First-principles data

When UHIBr in R3m is calculated with r²SCAN+rVV10, the hull distance is 1 meV per atom, the atomisation energy per atom is 4.02 eV per atom, the mass per unit volume is 7.09 g/cc and the energy of formation including the spin-orbit interaction is -1.165 eV per atom.
We ran r²SCAN on SrPdF4 in I4/mcm and found that its hull distance is 0.0 meV per atom, its atomisation energy per atom is 4.41 eV per atom and its mass per unit volume is 4.95 g/cc. When it is measured, the density is 4.97 g/cm³ (KBrF4 type, pycnometry).
When Bi1 Ga1 O3 in R3c, rhombohedral is calculated with r²SCAN, the hull distance is 51 meV per atom, the atomisation energy per atom is 4.38 eV per atom, the mass per unit volume is 8.95 g/cc and the energy of formation including the spin-orbit interaction is -1.556 eV per atom.
When C7H5MgNO5 in P21/c is calculated with r²SCAN+rVV10, the hull distance is 166 meV per atom, the atomisation energy per atom is 5.36 eV per atom and the mass per unit volume is 1.89 g/cc.
We ran r²SCAN+U on Br6 Ce1 Mg1 Rb1 in P-31c, trigonal and found that its hull distance is 32 meV per atom and its mass per unit volume is 3.50 g/cc.
When C16H12Cl2O3 in Cc, monoclinic is calculated with r²SCAN+rVV10, the hull distance is 236 meV per atom, the atomisation energy per atom is 5.12 eV per atom and the mass per unit volume is 1.60 g/cc.
When Li3CuNp2Se6 in C2/m is calculated with r²SCAN, the hull distance is 59 meV per atom, the atomisation energy per atom is 4.05 eV per atom and the mass per unit volume is 6.43 g/cc.
When K3 Mo2 Np1 O10 in P-1, triclinic is calculated with r²SCAN+U, the hull distance is 0.0 meV per atom and the mass per unit volume is 4.14 g/cc.
When Cd1 O6 Pb2 Pu1 in C2/m, monoclinic is calculated with r²SCAN, the hull distance is 48 meV per atom, the atomisation energy per atom is 4.54 eV per atom, the mass per unit volume is 9.28 g/cc and the energy of formation including the spin-orbit interaction is -1.831 eV per atom.
When Ca1 O4 P1 Tl1 in P2_1/m, monoclinic is calculated with r²SCAN+rVV10, the hull distance is 55 meV per atom, the atomisation energy per atom is 5.35 eV per atom, the mass per unit volume is 5.12 g/cc and the energy of formation including the spin-orbit interaction is -2.537 eV per atom.
We ran r²SCAN+rVV10 on Hg1 K6 Se4 in P6_3mc, hexagonal and found that its hull distance is 0.0 meV per atom, its atomisation energy per atom is 2.75 eV per atom, its mass per unit volume is 3.45 g/cc and its energy of formation including the spin-orbit interaction is -1.195 eV per atom. When Hg1 K6 Se4 (P63mc) is measured, the density is 3.404 g/cm³ (hexagonal, X-ray density, X-ray diffraction).
When Ce1 O12 Pu3 Tl4 in C2/m, monoclinic is calculated with r²SCAN+U, the hull distance is 173 meV per atom and the mass per unit volume is 9.72 g/cc.
When Ba5 Br5 Ir1 in C2/m, monoclinic is calculated with r²SCAN+rVV10, the hull distance is 37 meV per atom, the atomisation energy per atom is 4.15 eV per atom, the mass per unit volume is 4.83 g/cc and the energy of formation including the spin-orbit interaction is -1.767 eV per atom.
We ran r²SCAN+rVV10 on YBrF2 in R-3m and found that its hull distance is 1 meV per atom, its atomisation energy per atom is 5.64 eV per atom and its mass per unit volume is 4.93 g/cc.
When Br8 Cs1 Tl2 V1 in P2/m, monoclinic is calculated with r²SCAN+rVV10, the hull distance is 91 meV per atom, the atomisation energy per atom is 2.89 eV per atom, the mass per unit volume is 5.22 g/cc and the energy of formation including the spin-orbit interaction is -1.010 eV per atom.
We ran r²SCAN+rVV10 on In1 La3 Te6 in Cmc2_1, orthorhombic and found that its hull distance is 40 meV per atom, its atomisation energy per atom is 4.52 eV per atom, its mass per unit volume is 5.88 g/cc and its energy of formation including the spin-orbit interaction is -1.479 eV per atom.
We ran r²SCAN+U on Bi1 F6 Mo1 in R-3, rhombohedral and found that its hull distance is 56 meV per atom, its mass per unit volume is 5.36 g/cc and its energy of formation including the spin-orbit interaction is -2.578 eV per atom.
We ran r²SCAN+rVV10 on BaAs in C2/m and found that its hull distance is 38 meV per atom, its atomisation energy per atom is 3.91 eV per atom and its mass per unit volume is 5.35 g/cc.
When Na2PbVBr6 in R3 is calculated with r²SCAN+U+rVV10, the hull distance is 53 meV per atom, the mass per unit volume is 4.46 g/cc and the energy of formation including the spin-orbit interaction is -1.316 eV per atom.
We ran r²SCAN+rVV10 on Ce1 Cl5 Cs1 in C2/c, monoclinic and found that its hull distance is 57 meV per atom, its atomisation energy per atom is 4.00 eV per atom and its mass per unit volume is 3.36 g/cc.
When Ag2 Hg1 Se1 Si1 Te3 in Cm, monoclinic is calculated with r²SCAN+rVV10, the hull distance is 45 meV per atom, the atomisation energy per atom is 2.91 eV per atom, the mass per unit volume is 6.42 g/cc and the energy of formation including the spin-orbit interaction is -0.142 eV per atom.
We ran r²SCAN on F1 K1 S1 Zn1 in P6_3mc, hexagonal and found that its hull distance is 27 meV per atom, its atomisation energy per atom is 3.47 eV per atom and its mass per unit volume is 3.17 g/cc.
When Cs2 Np2 O7 Rb1 in P-1, triclinic is calculated with r²SCAN+U, the hull distance is 34 meV per atom and the mass per unit volume is 6.91 g/cc.
We ran r²SCAN+rVV10 on Ge1 Se4 Sr2 in P2_1/m, monoclinic and found that its hull distance is 13 meV per atom, its atomisation energy per atom is 4.18 eV per atom and its mass per unit volume is 4.76 g/cc. Experimentally, Ge1 Se4 Sr2 (orthorhombic, Ama2) has a density of 4.66 g/cm³ (calculated from lattice parameters).
We ran r²SCAN on Ba3 Np1 O9 Sc2 in P-3m1, trigonal and found that its hull distance is 0.0 meV per atom, its atomisation energy per atom is 6.42 eV per atom, its mass per unit volume is 6.59 g/cc and its energy of formation including the spin-orbit interaction is -3.498 eV per atom.
When F6 Li1 Rb2 Yb1 in Fm-3m, cubic is calculated with r²SCAN, the hull distance is 2 meV per atom, the atomisation energy per atom is 4.52 eV per atom, the mass per unit volume is 5.07 g/cc and the energy of formation including the spin-orbit interaction is -3.496 eV per atom.
When Ca1 Cl6 K1 Pu1 in P-31c, trigonal is calculated with r²SCAN+U, the hull distance is 21 meV per atom and the mass per unit volume is 3.03 g/cc.
When O8 P2 Pb1 Zr1 in C2/m, monoclinic is calculated with r²SCAN, the hull distance is 19 meV per atom, the atomisation energy per atom is 5.82 eV per atom, the mass per unit volume is 4.75 g/cc and the energy of formation including the spin-orbit interaction is -2.618 eV per atom.
We ran r²SCAN on MgHfO3 (magnesium hafnate) in R3c, rhombohedral and found that its hull distance is 32 meV per atom, its atomisation energy per atom is 6.76 eV per atom, its mass per unit volume is 7.33 g/cc and its energy of formation including the spin-orbit interaction is -3.436 eV per atom.
We ran r²SCAN+U on DyFeO3 in Pnma (remark: 4f levels left out) and found that its hull distance is 0.0 meV per atom, its mass per unit volume is 7.87 g/cc and its total moment (4f moments not included) is 0.00 μB per formula unit. As measured, it has a density of 7.84 g/cm³ (orthorhombic perovskite).
When Lu1 Rb1 Te4 in P4/nbm, tetragonal is calculated with r²SCAN+rVV10, the hull distance is 11 meV per atom, the atomisation energy per atom is 3.61 eV per atom, the mass per unit volume is 6.24 g/cc and the energy of formation including the spin-orbit interaction is -1.024 eV per atom.
When RaSc2Si3O10 in P21/m is calculated with r²SCAN, the hull distance is 0.0 meV per atom, the atomisation energy per atom is 6.62 eV per atom, the mass per unit volume is 4.60 g/cc and the energy of formation including the spin-orbit interaction is -3.372 eV per atom.